DFT results

- InSc2YN4 [Pmmm]: PET-OMat-S (machine-learned potential) lowest optical phonon at the zone centre (negative if imaginary) 109.9 cm⁻¹
- PbBaSO6 [P312]: HISS+SOC lowest optical phonon at the zone centre (negative if imaginary) 92.97 cm⁻¹
- SnPd2Y [Fm-3m], at 2.5 GPa: HSEsol lowest optical phonon at the zone centre (negative if imaginary) 65.54 cm⁻¹
- Ta8Al [I4/mmm], -0.5% biaxial strain in the (001) plane: PBEsol lowest optical phonon at the zone centre (negative if imaginary) 66.41 cm⁻¹
- LuSbTe [I4/mmm]: PBEsol lowest optical phonon at the zone centre (negative if imaginary) 39.18 cm⁻¹
- ZrBi2SrO6 [R-3], on the lattice of CaBi2ZrO6: r2SCAN lowest optical phonon at the zone centre (negative if imaginary) 85.56 cm⁻¹, mean electronic relative permittivity 4.959, long-wavelength refractive index (mean over directions) 2.227, birefringence (extraordinary less ordinary index) -0.018
- ordered Sn2.5Ge1.5C [R3m], at 4 GPa: MACE-MPA-0 (machine-learned potential) lowest optical phonon at the zone centre (negative if imaginary) 30.63 cm⁻¹
- WMn2Si [Fm-3m]: PBEsol lowest optical phonon at the zone centre (negative if imaginary) 196.1 cm⁻¹
- Sc6As3TeSe2 [C2/m]: PBEsol lowest optical phonon at the zone centre (negative if imaginary) 86.23 cm⁻¹
- Mn2FeRu [Pmm2], at 4 GPa: PBEsol lowest optical phonon at the zone centre (negative if imaginary) 156.8 cm⁻¹
- CuZr2Hf [P4/mmm], +1.6% biaxial strain in the (001) plane, other dimensions held: HSE06 lowest optical phonon at the zone centre (negative if imaginary) 96.15 cm⁻¹
- Al2InNAs2 [Imm2], -2.25% biaxial strain in the (100) plane: r2SCAN lowest optical phonon at the zone centre (negative if imaginary) 104.7 cm⁻¹
- ordered HfIn0.5Ga0.5 [P4/mmm]: r2SCAN lowest optical phonon at the zone centre (negative if imaginary) 81.29 cm⁻¹
- AgRbS [P63/mmc]: PBEsol lowest optical phonon at the zone centre (negative if imaginary) 49.98 cm⁻¹
- Al3Cu4Mo [P4/mmm]: SevenNet-0 (machine-learned potential) lowest optical phonon at the zone centre (negative if imaginary) 100.5 cm⁻¹
- ordered HgSe0.75Te0.25 [Pmm2]: PET-OMat-S (machine-learned potential) lowest optical phonon at the zone centre (negative if imaginary) 19.77 cm⁻¹
- ordered SnS1.5Te0.5 [P-3m1], +0.5% biaxial strain in the (0001) plane: rVV10 lowest optical phonon at the zone centre (negative if imaginary) 54.31 cm⁻¹
- nickel(III) fluoride [Pm-3m], on the lattice of TiF3: PBEsol lowest optical phonon at the zone centre (negative if imaginary) 127.9 cm⁻¹
- Y2GeC [P63/mmc]: PBEsol lowest optical phonon at the zone centre (negative if imaginary) 55.60 cm⁻¹
- AlGa2In2As5 [R3m]: r2SCAN lowest optical phonon at the zone centre (negative if imaginary) 36.17 cm⁻¹
- HgCa4O5 [I4/m], on the lattice of Cd4HgO5: r2SCAN lowest optical phonon at the zone centre (negative if imaginary) 102.9 cm⁻¹
- GaAu2Mg2 [Fdd2]: PET-MAD-S 1.6 (machine-learned potential) lowest optical phonon at the zone centre (negative if imaginary) 37.49 cm⁻¹
- cubic antiperovskite SnCa3O: r2SCAN (remark: doubtful) lowest optical phonon at the zone centre (negative if imaginary) 102.6 cm⁻¹
- ordered Si0.5Ge0.5O2 [P1], +1% biaxial strain in the (100) plane, other dimensions held: PBEsol lowest optical phonon at the zone centre (negative if imaginary) 60.02 cm⁻¹, mean electronic relative permittivity 2.767, long-wavelength refractive index (mean over directions) 1.663
- AgNaF2 [P63/mmc]: PET-MAD-S 1.6 (machine-learned potential) lowest optical phonon at the zone centre (negative if imaginary) 51.52 cm⁻¹
- ZrSi3C4 [Amm2]: MACE-MPA-0 (machine-learned potential) lowest optical phonon at the zone centre (negative if imaginary) 117.0 cm⁻¹
- InNaSeTe [I212121]: PBEsol lowest optical phonon at the zone centre (negative if imaginary) 31.97 cm⁻¹, mean electronic relative permittivity 6.066, long-wavelength refractive index (mean over directions) 2.463
- BiBa2K2Sb [P-4m2], -2.25% biaxial strain in the (100) plane, other dimensions held: PBEsol lowest optical phonon at the zone centre (negative if imaginary) 28.62 cm⁻¹
- RbAuTe [P63/mmc]: PBEsol lowest optical phonon at the zone centre (negative if imaginary) 28.96 cm⁻¹
- PtNi2Zn [I-4m2]: PBEsol lowest optical phonon at the zone centre (negative if imaginary) 136.0 cm⁻¹
- Ga2B3As3Sb2 [Imm2], at 16 GPa: r2SCAN lowest optical phonon at the zone centre (negative if imaginary) 44.56 cm⁻¹
- TaNbPd2 [P4mm], on the lattice of TaVPd2: HSE06 lowest optical phonon at the zone centre (negative if imaginary) 155.9 cm⁻¹